[r²SCAN+rVV10] trigonal Ga₃BiSb₂Se₆Te₃ (space group P31m) (remark: doubtful: it includes the strain energy of another functional's geometry): energy of mixing from GaSbSe2Te and GaBiSe2Te in the P3m1 structure = -0.468 meV/atom